GFN1-xTB (tight binding) predicts that RuCu8 (I4/mmm) (remark: without LO-TO splitting) has a highest zone-center phonon frequency of 146 cm⁻¹. PBEsol gives LaAuGa6 (P4/mmm) (at 10 GPa) (remark: without LO-TO splitting) a highest zone-center phonon frequency of 297 cm⁻¹. r2SCAN predicts that CdPt5Sb (P4/mmm) (remark: without LO-TO splitting) has a highest zone-center phonon frequency of 203 cm⁻¹. HSE06 gives CdHfN2 (R-3m) (on the lattice of MgHfN2) (remark: without LO-TO splitting) a highest zone-center phonon frequency of 708 cm⁻¹. HSE06 gives MgYNi2Bi2 (No. 164) (remark: without LO-TO splitting) a highest zone-center phonon frequency of 248 cm⁻¹. PBEsol gives NaLiTeO4 (No. 82) (remark: without LO-TO splitting) a highest zone-center phonon frequency of 769 cm⁻¹. MACE-MPA-0 (machine-learned potential) predicts that Ta2Ag3 (No. 139) (remark: without LO-TO splitting) has a highest zone-center phonon frequency of 151 cm⁻¹. r2SCAN predicts that Y3TaO7 (No. 63) (remark: has imaginary modes; without LO-TO splitting) has a highest zone-center phonon frequency of 886 cm⁻¹. HSE06 predicts that CdLa2VO6 (No. 148) (with the lattice vectors of MgLa2VO6) (remark: without LO-TO splitting) has a highest zone-center phonon frequency of 824 cm⁻¹. MACE-MPA-0 (machine-learned potential) gives Al2B2P3As (No. 156) (remark: without LO-TO splitting) a highest zone-center phonon frequency of 563 cm⁻¹. MACE-MPA-0 (machine-learned potential) gives CaIn2O4 (P21/m) (remark: without LO-TO splitting) a highest zone-center phonon frequency of 547 cm⁻¹. HSE06+D3(BJ) predicts that Ti3PtSe8 (P-3m1) (remark: without LO-TO splitting) has a highest zone-center phonon frequency of 341 cm⁻¹. HISS predicts that CaTi2Ir2 (No. 139) (remark: without LO-TO splitting) has a highest zone-center phonon frequency of 311 cm⁻¹. PBEsol gives Sc6Ru3Pd2 (No. 71) (remark: without LO-TO splitting) a highest zone-center phonon frequency of 287 cm⁻¹. r²SCAN+D3(BJ) predicts that C14H12N2O4 (P-1) (at 1.5 GPa) (remark: without LO-TO splitting) has a highest zone-center phonon frequency of 3251 cm⁻¹. PBEsol gives ScMn2Ga4 (I4/mmm) (remark: without LO-TO splitting) a highest zone-center phonon frequency of 299 cm⁻¹.